Calculated properties

Al4Rh3Fe [P4/mmm, no. 123] by r2SCAN meta-GGA -> Fe 3d PDOS at EF (states/eV/Fe atom) 0.31, Rh 4d PDOS at EF (states/eV/Rh atom) 0.16, Al 3p PDOS at EF (states/eV/Al atom) 0.074
Cu2NiPt [P4/mmm, no. 123] by GGA-PBEsol -> DOS within ~0.2 eV of EF 1.249 states/eV per atom, isotropic shear modulus μ (Hill approximation) 69.72 GPa, modulus of elasticity (Hill average) 188.6 GPa, single-crystal elastic constant C11 268.7 GPa, single-crystal elastic constant C12 189.6 GPa, single-crystal elastic constant C13 184.7 GPa
NiFeO5P [Pnma, no. 62] by r2SCAN+U -> 1D u_rms(Ni) at 0 K 0.040 Å, 1D u_rms(Fe) at 0 K 0.039 Å, 1D u_rms(P) at 0 K 0.038 Å, 1D u_rms(O) at 0 K 0.056 Å
LaAg2Au2 [I4/mmm] by r2SCAN meta-GGA -> L* 80, redness (a*) -2, b* value 12, CIELAB chroma C* 12
ScY4S5 [I4/mmm, no. 139] by r2SCAN meta-GGA -> Im ε_inter at ħω = 0.5 eV 9.1, Im ε_inter at ħω = 0.75 eV 3.5, Im ε_inter at ħω = 1 eV 2.6, Im ε_inter at ħω = 1.25 eV 1.8, Im ε_inter at ħω = 1.5 eV 1.5, Im ε_inter at ħω = 2 eV 1.5
InMg2AgS4 [Pmn2_1, no. 31], carriers: holes by HSE06 with spin-orbit coupling where it matters, averaged at 300 K, over all directions -> ⟨mh*⟩ (HSE06) 1.57 m_0
Ca2MgCu4Ga3 [P-4m2] by r2SCAN meta-GGA -> width of the energy range where the principal components of Re ε differ in sign 0.00 eV, avg. Im ε_inter for λ from 800 to 2500 nm 35
Zn4Cu3 [I4/mmm], +3% uniaxial strain along [110], other dimensions held by r2SCAN meta-GGA -> DOS within ~0.2 eV of EF 0.219 states/eV per atom, strain energy per atom 7.904 meV atom⁻¹, longitudinal stress in uniaxial tension (+) or compression (−) 6.321 GPa
GdK3Si2O7 [P6_3/mcm, no. 193] by r2SCAN meta-GGA -> Si-site Vzz 2.60 ×10²¹ V/m², asymmetry parameter η of the Si EFG tensor 0.13
MnNi5Sb [P4/mmm] by r2SCAN meta-GGA -> theoretical band gap including spin-orbit coupling 0.00 eV
hexagonal Yb3Si5(10-10) on top of hexagonal BeO(10-10) by r2SCAN+rVV10 with HSE06 band edges (remark: this method failed a lab check: a barrier's change between two metals on one substrate) -> n-type SBH 4.74 eV, p-type SBH 4.86 eV
Ir2RhAl3 [Cmmm], +2% biaxial strain in the (001) plane by DFT-LDA -> DOS within ~0.2 eV of EF 0.386 states/eV per atom
Bi4Ga4CdSe [R3m, no. 160], at the lattice parameters of CdGa4Sb4Se by r2SCAN meta-GGA -> frequency of the lowest Γ-point optical mode (negative values denote imaginary frequencies) 19.56 cm^-1
Nb15Hf [Pm-3m, no. 221] by r2SCAN meta-GGA -> ħΩ_p 7.5 eV, rms electron speed at EF 0.52 ×10⁶ m/s, electronic density of states N(EF) for both spin directions 1.47 per eV per atom, electron-phonon interaction constant λel-ph 1.87, λtr 1.75, phonon energy at which the cumulative transport electron-phonon coupling reaches half its total 14 meV
anti-bixbyite Ca3N2 by the Bethe-Salpeter equation (on r2SCAN's bands) -> S1 exciton binding energy (BSE) 0.165 eV, energy of the first non-dark singlet exciton relative to the lowest singlet 165 meV
RhTiAs [F-43m, no. 216], mobile electrons by r2SCAN with spin–orbit coupling (remark: The undoped crystal's own electrons and holes change the coefficient by 10 μV/K or more up to 10¹⁸ per cm³ at 900 K, and the second set's often at heavier doping and lower temperature too. Those values hang on the gap, and on giving electrons and holes the same relaxation time. r2SCAN usually makes a gap too narrow. HSE06 gives these bands a gap of 1.59 eV) -> Seebeck coefficient at 600 K and a carrier concentration of 1e+18 cm⁻³ -655 uV/K, Seebeck coefficient at 600 K and a carrier concentration of 1e+19 cm⁻³ -458 uV/K, Seebeck coefficient at 600 K and a carrier concentration of 1e+20 cm⁻³ -269 uV/K, Seebeck coefficient at 600 K and a carrier concentration of 1e+21 cm⁻³ -138 uV/K
V5B2Sb [I4/mcm, no. 140] by r2SCAN meta-GGA -> magnitude of e²qQ/h at the Sb site 111 MHz, highest NQR transition frequency for Sb 33.4 MHz
VTi3N4 [Cmmm, no. 65], -1.5% (001) biaxial strain by PET-OMAD-S (machine-learned potential) -> mean atomic volume 8.9 Å³/atom
Si2H8N2 [P2_1/c, no. 14] by HSE06+D3 -> electron band mass 0.66 m_0
Ni5Cu2Sb [I4/mmm] by r2SCAN+rVV10 -> bulk elastic modulus 200 GPa
Rb2O2H2SeCl4 [Cmc2_1, no. 36], mobile electrons by HSE06 with spin–orbit coupling -> peak relaxation-time-normalized power factor at 300 K 18 ×10¹⁰ W/(m K² s), peak relaxation-time-normalized power factor at 600 K 31 ×10¹⁰ W/(m K² s), peak relaxation-time-normalized power factor at 900 K 31 ×10¹⁰ W/(m K² s)
C6H8O4Zn [P2/c, no. 13] by r2SCAN+rVV10 -> band gap pressure coefficient -46.4 meV/GPa, theoretical volume deformation potential of the band gap aV 0.97 eV, theoretical volume deformation potential of the minimum direct band gap 1.09 eV, bulk modulus under hydrostatic loading 20.9 GPa
In2Ag2Ba [C2/c, no. 15] by r2SCAN meta-GGA -> unscreened Drude plasma energy 3.73 eV, unscreened plasma energy (minimum over polarisation directions) 3.51 eV, position of the lowest plasmon resonance 8.99 eV, LSPR quality factor −ε′/ε″ (λ = 633 nm) 0.61, percentage of solar radiation absorbed by an opaque slab 36 %, visible light transmittance of a 10 nm film 35 %
CoYP [I4_1md, no. 109] by r2SCAN with spin–orbit coupling -> Co orbital magnetic moment (spin quantization axis along c) 0.050 μB, mL(Co) with spins along the a direction 0.057 μB
KYbS2O8 [P-1, no. 2] by r2SCAN meta-GGA -> magnetic moment 0.08 Bohr magnetons per atom
TlTiVO6 [P42nm] by r2SCAN meta-GGA -> energy separation ΔE to the next valence band 0.27 eV
Rh4FeSi2 [R-3m, no. 166] by r2SCAN, for the best-conducting or the mean polarisation (remark: above a zero of ε1 at 0.58 eV that is too damped to count) -> energy of the lowest-lying plasmon mode for the most conducting or the mean polarization 20.59 eV
Cu2PdBa [R3m, no. 160] by r2SCAN meta-GGA -> mean net atomic charge of Ba from Bader analysis 1.22 e, mean net atomic charge of Pd from Bader analysis -0.79 e, mean net atomic charge of Cu from Bader analysis -0.22 e
PdMg3 [Pnma, no. 62] by r2SCAN meta-GGA -> real part of the dielectric function at 633 nm -21, Im(ε) at 633 nm 10
WRu2O6 [P2_1/c, no. 14] by r2SCAN meta-GGA -> maximum on-site magnetic moment 0.66 μB, volume magnetization μ0M 0.12 T, absolute spin polarisation at the Fermi level 93 %, magnetic energy difference ΔE = E_other − EFM (lowest-energy other order) -12 meV per magnetic atom
TiZnCu2S4 [I-42m, no. 121] by r2SCAN meta-GGA -> frequency of the strongest IR mode 400 cm^-1, integrated intensity of the strongest infrared absorption band 1387 km/mol, combined IR intensity of all vibrational modes 2921 km/mol, highest polar LO phonon frequency 440 cm^-1
NiFe3Nb2 [R-3m, no. 166] by r2SCAN meta-GGA -> logarithmic volume derivative of the magnetic moment 1.49, bulk modulus under hydrostatic loading 180 GPa